Computed values

DFT-r2SCAN run on Rh3V2MgSb3 (Cc, #9) finished: mean Bader charge on magnesium atoms = 1.62 e, mean Bader charge on vanadium atoms = 1.19 e, mean Bader charge on rhodium atoms = -1.23 e, mean Bader charge on antimony atoms = -0.11 e
DFT-r2SCAN run on Hg3As2O8 (P21/c, #14) finished: mean Bader charge on mercury atoms = 1.18 e, mean Bader charge on arsenic atoms = 2.79 e, mean Bader charge on oxygen atoms = -1.14 e
DFT-r2SCAN run on Ni2Fe (C2/m, #12) finished: mean Bader charge on iron atoms = 0.35 e, mean Bader charge on nickel atoms = -0.17 e
r2SCAN+rVV10 run on BiNa2AsSe4 (P2/m, #10) finished: mean Bader charge on sodium atoms = 0.85 e, mean Bader charge on bismuth atoms = 1.18 e, mean Bader charge on arsenic atoms = 0.71 e, mean Bader charge on selenium atoms = -0.90 e
DFT-r2SCAN run on Ga4Zn3Ag (C2/m, #12) finished: mean Bader charge on silver atoms = -0.32 e, mean Bader charge on zinc atoms = 0.12 e, mean Bader charge on gallium atoms = -0.01 e
r2SCAN+rVV10 run on NpTl4Se4 (C2/m, #12) finished: mean Bader charge on thallium atoms = 0.49 e, mean Bader charge on neptunium atoms = 1.89 e, mean Bader charge on selenium atoms = -0.96 e
r2SCAN+rVV10 run on Ba7Fe6S14 (C2/c) finished: mean Bader charge on barium atoms = 1.51 e, mean Bader charge on iron atoms = 1.03 e, mean Bader charge on sulfur atoms = -1.19 e
r2SCAN+rVV10 run on C5H3ClN6Pd (C2/c) finished: mean Bader charge on palladium atoms = 0.85 e, mean Bader charge on carbon atoms = 0.68 e, mean Bader charge on nitrogen atoms = -0.69 e, mean Bader charge on hydrogen atoms = 0.13 e, mean Bader charge on chlorine atoms = -0.54 e
DFT-r2SCAN run on ThMgAsN (R-3m) finished: mean Bader charge on thorium atoms = 2.36 e, mean Bader charge on magnesium atoms = 1.60 e, mean Bader charge on arsenic atoms = -2.19 e, mean Bader charge on nitrogen atoms = -1.76 e
r2SCAN+rVV10 run on CdTl2Se4 (I-4, #82) finished: mean Bader charge on thallium atoms = 0.72 e, mean Bader charge on cadmium atoms = 0.76 e, mean Bader charge on selenium atoms = -0.55 e
DFT-r2SCAN run on Sn2TiBa3O9 (P-3m1, #164) finished: mean Bader charge on barium atoms = 1.58 e, mean Bader charge on titanium atoms = 2.34 e, mean Bader charge on tin atoms = 2.57 e, mean Bader charge on oxygen atoms = -1.36 e
DFT-r2SCAN run on Fe8MnNb3 (R3m, #160) finished: mean Bader charge on niobium atoms = 0.90 e, mean Bader charge on manganese atoms = 0.37 e, mean Bader charge on iron atoms = -0.39 e
r2SCAN+rVV10 run on C6H9NO4 (P212121, #19) finished: mean Bader charge on carbon atoms = 0.66 e, mean Bader charge on hydrogen atoms = 0.24 e, mean Bader charge on oxygen atoms = -1.20 e, mean Bader charge on nitrogen atoms = -1.31 e
DFT-r2SCAN run on AlZn8Pt6 (R-3, #148) finished: mean Bader charge on platinum atoms = -1.12 e, mean Bader charge on zinc atoms = 0.57 e, mean Bader charge on aluminum atoms = 2.12 e
DFT-r2SCAN run on Pd3Se2 (R32, #155) finished: mean Bader charge on palladium atoms = 0.11 e, mean Bader charge on selenium atoms = -0.17 e
DFT-r2SCAN run on CuPtNb6 (Pm-3, #200) finished: mean Bader charge on niobium atoms = 0.52 e, mean Bader charge on platinum atoms = -2.10 e, mean Bader charge on copper atoms = -0.99 e
DFT-r2SCAN run on Cd2Au4La (I4/mmm, #139) finished: mean Bader charge on lanthanum atoms = 1.72 e, mean Bader charge on gold atoms = -0.66 e, mean Bader charge on cadmium atoms = 0.47 e
r2SCAN+rVV10 run on RbKBeBr4 (P21/m) finished: mean Bader charge on rubidium atoms = 0.86 e, mean Bader charge on potassium atoms = 0.85 e, mean Bader charge on beryllium atoms = 1.69 e, mean Bader charge on bromine atoms = -0.85 e
r2SCAN+rVV10 run on Bi2Pd2Sr (P21/m, #11) finished: mean Bader charge on strontium atoms = 1.43 e, mean Bader charge on palladium atoms = -0.68 e, mean Bader charge on bismuth atoms = -0.04 e
DFT-r2SCAN run on InTa5 (Cmmm, #65) finished: mean Bader charge on tantalum atoms = 0.12 e, mean Bader charge on indium atoms = -0.61 e